Computed values

Within r²SCAN+U, Sr2CoFeO6 (Cmmm) is found to have an average Bader volume of Sr of 15.0 Å3, an average Bader volume of Co of 6.9 Å3, an average Bader volume of Fe of 6.6 Å3 and an average Bader volume of O of 11.7 Å3.
Mn3Si4 (I4/mmm) was studied in r2SCAN, where its average Bader volume of Mn equals 10.7 Å3 and its average Bader volume of Si equals 11.0 Å3.
Within r2SCAN, KBiTiO4 (P21/c) is found to have an average Bader volume of K of 18.6 Å3, an average Bader volume of Bi of 18.5 Å3, an average Bader volume of Ti of 7.3 Å3 and an average Bader volume of O of 14.3 Å3.
Ba2Pt4Sn3Ge (P-4m2) was studied in r2SCAN, where its average Bader volume of Ba equals 25.0 Å3, its average Bader volume of Pt equals 26.1 Å3, its average Bader volume of Sn equals 20.7 Å3 and its average Bader volume of Ge equals 18.8 Å3.
Y2PdAl (P4/mmm) was studied in r2SCAN, where its average Bader volume of Y equals 16.6 Å3, its average Bader volume of Pd equals 29.4 Å3 and its average Bader volume of Al equals 28.0 Å3.
Within r2SCAN, YPt2Al9 (I41/amd) is found to have an average Bader volume of Y of 17.2 Å3, an average Bader volume of Pt of 34.9 Å3 and an average Bader volume of Al of 12.5 Å3.
Within r2SCAN, Cu2ZnGa (Pmmn) is found to have an average Bader volume of Cu of 12.5 Å3, an average Bader volume of Zn of 12.3 Å3 and an average Bader volume of Ga of 13.8 Å3.
Within r2SCAN, LaIrCuSi2 (I-4m2) is found to have an average Bader volume of La of 20.1 Å3, an average Bader volume of Ir of 23.0 Å3, an average Bader volume of Cu of 13.3 Å3 and an average Bader volume of Si of 15.3 Å3.